- BiOF (bismuth oxyfluoride) [Pnma]: r2SCAN meta-GGA E_f -1.9 eV per atom
- amorphous Si35.8Sr6.8O15.5N41.9: r2SCAN+rVV10 (remark: a learned potential made the glass; this method failed its lab check; its conductivities tend to be low) vibrational thermal conductivity at 600 K in the Allen–Feldman model 1.20 W/(m K)
- La5Ge4(001) slab [Pnma]: r2SCAN+rVV10 work function φ 2.5 eV
- Cr2Nb4Ge3C3 [C2/c]: r2SCAN meta-GGA E_f -0.4 eV per atom
- AlBa2Te3O12 [R-3m]: r2SCAN meta-GGA CIE 1976 lightness 33, a* -2, colour coordinate b* -8, C* 8
- film of orthorhombic Ba5Sb4(100) on cubic BaS(100), fit 2: r2SCAN+rVV10 with HSE06 band edges valence band discontinuity ΔEv (positive if higher in Ba5Sb4) 1.85 eV, conduction band discontinuity ΔEc (positive if higher in Ba5Sb4) -0.501 eV
- face-centered cubic Au(111) grown on hexagonal InGaO3(0001): r2SCAN+rVV10 (remark: this method failed a lab check: work of separation) work of separation (WoS) 0.62 J/m²
- BaV2O6 (barium metavanadate) [C222]: HSEsol calculated electronic band gap 4.5 eV
- Pt2CaSb2 [P21/m]: r2SCAN meta-GGA bare Drude plasma energy 3.77 eV, lowest bare plasma energy over all polarisations 2.61 eV, lowest bulk plasmon energy 13.60 eV, plasmonic quality factor −ε1/ε2 at 633 nm 0.40, solar absorptance at zero transmittance 43 %, luminous transmittance T_lum for a 10 nm thin film 38 %
- Ca5SrS6 [C2/m], substitutional fluorine on the sulfur site, crystallographic position 8j, x/a = 0.24, y/b = 0.33, z/c = 0.75: r2SCAN with HSE06 band edges E(+1/0) - E_VBM 3.38 eV, E_CBM - E(+1/0) 0.05 eV
- VTa2Se4S2 [R3m]: r2SCAN+rVV10 modulus of rigidity (G) 27.8 GPa, Young's modulus of elasticity 70.0 GPa, Poisson coefficient 0.26, density 7.02 g/cm^3, hydrostatic bulk modulus 38.6 GPa, universal anisotropy index A^U 5.2
- MoCo3N4(221) slab [P-43m]: r2SCAN meta-GGA specific surface energy 1.5 J/m²
- Ti2Pb3O7 [I4/mmm]: vdW-DF-cx density 8.70 g/cm^3, formation energy ΔEcp relative to the most competing phases 38 meV per atom
- AgPd4Mg [Cmmm]: r2SCAN meta-GGA imaginary dielectric function ε2 (interband only) at 0.5 eV 63, imaginary dielectric function ε2 (interband only) at 0.75 eV 37, imaginary dielectric function ε2 (interband only) at 1 eV 31, imaginary dielectric function ε2 (interband only) at 1.25 eV 24, imaginary dielectric function ε2 (interband only) at 1.5 eV 20, imaginary dielectric function ε2 (interband only) at 2 eV 16
- InAuAgZr [F-43m]: r2SCAN meta-GGA Zr-4d N(EF) per eV per Zr atom 0.87, Ag-4d N(EF) per eV per Ag atom 0.032, Au-5d N(EF) per eV per Au atom 0.10, In-5s N(EF) per eV per In atom 0.016, In-5p N(EF) per eV per In atom 0.22
- BeSrKCl5 [C2/c]: r2SCAN+rVV10 K 3p electron count per atom (filled states) 6.0, VBM-referenced center of mass of the occupied K 3p partial DOS -11.13 eV, Cl 3p electron count per atom (filled states) 5.6, VBM-referenced center of mass of the occupied Cl 3p partial DOS -1.08 eV
- Zn2SiO4 (zinc silicate) [I-42m], T = 300 K: r2SCAN meta-GGA lattice thermal conductivity (kL) 20 W/(m K), lattice thermal conductivity κl in the absence of isotopic disorder 21 W/(m K), lattice thermal conductivity κL for 100 nm grains 8.7 W/(m K), thermal diffusivity due to phonons 8.3 mm²/s, volumetric heat capacity at constant volume 2.37 MJ/(m³ K), heat-capacity-weighted anharmonic linewidth-to-frequency ratio in percent 1.3
- Ru5V4Li [P4/mmm]: r2SCAN meta-GGA bare Drude plasma energy 4.19 eV, lowest bare plasma energy over all polarisations 2.31 eV, lowest bulk plasmon energy 10.79 eV, solar absorptance at zero transmittance 36 %, luminous transmittance T_lum for a 10 nm thin film 8 %, energy width ΔE of the hyperbolic window 0.00 eV
- MgCaK2Sb2 [P-4m2]: HSE06 hybrid DFT calculated electronic band gap 2.0 eV
- Ba3Zn2In3 [Cmcm]: r2SCAN meta-GGA absorption cross section per particle volume (C_abs/V) for a small sphere immersed in water, 400 to 700 nm 17 μm²/μm³, absorption cross section per particle volume (C_abs/V) for a small sphere immersed in water, 700 to 1350 nm 6.4 μm²/μm³
- Pt9CuSn2 [P4/mmm], Zn substituting for Pt (site 4 of 4), 1 in 18: rev-vdW-DF2 density of states N(E) averaged over approximately EF ± 0.4 eV 0.611 states/eV per atom
- In2Au4Pd [Cmmm]: r2SCAN meta-GGA plasma frequency 5.80 eV, root-mean-square Fermi velocity 8.32 ×10⁵ m/s, product of resistivity and mean free path 13.1 ×10⁻¹⁶ Ω m², minimum plasma energy ħω_p 5.43 eV, maximum plasma energy ħω_p 6.00 eV, ρ0λ along the best axis 12.5 ×10⁻¹⁶ Ω m²
- AuRhTa12Sb2 [Pmm2]: HSE06 hybrid DFT density of states N(E) averaged over approximately EF ± 0.4 eV 0.577 states/eV per atom, mixing enthalpy with respect to P-4m2 Ta6RhSb and P-4m2 Ta6AuSb -4.987 meV per atom
- α-quartz GeO2 [P3121]: HSE06 hybrid DFT calculated electronic band gap 5.5 eV; vs experiment: band gap = 6.6 eV (hexagonal, quartz type)